Rb2LiInF6 (space group Fm-3m), point defect Ba_Rb, substituted fraction x = 1/8 | r2SCAN+rVV10 (remark: doubtful) | total magnetic moment per cell: 0.000 μB | maximum spin magnetic moment on a single atom: 0.000 μB
Mg2GaBiO6 (space group R3), neutral point defect Va_Bi, supercell size: 40 atoms | vdW-DF2 | total magnetic moment per cell: 5 μB | maximum spin magnetic moment on a single atom: 0.743 μB
Sc2MnTeO8 (space group Cmmm), point defect Se_Te, substituted fraction x = 1/4 | DFT-r2SCAN | total magnetic moment per cell: 12 μB | maximum spin magnetic moment on a single atom: 2.655 μB
LT-TiPtGe, point defect Lu_Pt, 25% Lu doping | r2SCAN+rVV10 (remark: doubtful: the cell's symmetry or starting geometry may have kept it from a lower structure) | total magnetic moment per cell: 1 μB | maximum spin magnetic moment on a single atom: 0.197 μB
LiNbFeSn (space group F-43m), neutral Nb-on-Fe antisite, 32-atom cell | r2SCAN+rVV10 (remark: doubtful: the moment doesn't fit the electron count, so bands are partly filled on this k-mesh) | total magnetic moment per cell: 2.413 μB | maximum spin magnetic moment on a single atom: 1.367 μB
wurtzite magnesium telluride, point defect P_Mg, substituted fraction x = 1/24 | r2SCAN+D3(BJ) | total magnetic moment per cell: 1 μB | maximum spin magnetic moment on a single atom: 0.494 μB
Bi2Si3O9 (space group P6_3/m), point defect Ag_Bi, substituted fraction x = 1/4 | DFT-PBEsol | total magnetic moment per cell: 2 μB | maximum spin magnetic moment on a single atom: 0.644 μB
Ga3P2As (space group P63mc), neutral As vacancy, 36-atom cell | DFT-r2SCAN (remark: doubtful: the moment doesn't fit the electron count, so bands are partly filled on this k-mesh) | total magnetic moment per cell: 0.875 μB | maximum spin magnetic moment on a single atom: 0.101 μB
Mg3Cd3Zn2O8 (space group Amm2), neutral point defect Va_Cd (site 1 of 2), supercell size: 32 atoms | SOGGA11-X (remark: doubtful) | total magnetic moment per cell: 0.500 μB | maximum spin magnetic moment on a single atom: 0.188 μB
rock-salt tin selenide (space group Fm-3m), point defect Mo_Sn, substituted fraction x = 1/16 | r2SCAN+rVV10 (remark: doubtful: the moment doesn't fit the electron count, so bands are partly filled on this k-mesh) | total magnetic moment per cell: 3.417 μB | maximum spin magnetic moment on a single atom: 2.575 μB
Hf2SnSe6, V substituting for Sn in a sheet, 1 in 4 | r2SCAN+rVV10 | total magnetic moment per cell: 1 μB | maximum spin magnetic moment on a single atom: 1.148 μB
cotunnite hafnium oxide, point defect Au_Hf, substituted fraction x = 1/8 | AM05 | total magnetic moment per cell: 1 μB | maximum spin magnetic moment on a single atom: 0.305 μB
RbHSeO4 (rubidium hydrogen selenate) (space group P1), point defect F_O (site 5 of 12), 4.17% F doping | DFT-r2SCAN | total magnetic moment per cell: 1 μB | maximum spin magnetic moment on a single atom: 0.233 μB
Mg3Zn5S5Te3 (space group P3m1), neutral point defect O_i, supercell size: 48 atoms | DFT-PBEsol (remark: doubtful) | total magnetic moment per cell: 0.375 μB | maximum spin magnetic moment on a single atom: 0.055 μB
Sr2CaWN4 (space group Pmn2_1), point defect Ta_W, substituted fraction x = 1/4 | vdW-DF-cx (remark: doubtful: the moment doesn't fit the electron count, so bands are partly filled on this k-mesh) | total magnetic moment per cell: 0.725 μB | maximum spin magnetic moment on a single atom: 0.172 μB
BaLa2FeS5 (space group I4/mcm), neutral point defect Va_Ba, supercell size: 36 atoms | DFT-PBEsol (remark: doubtful: it relaxed to a cell whose proportions differ from the given one's by over 8%) | total magnetic moment per cell: 18 μB | maximum spin magnetic moment on a single atom: 3.179 μB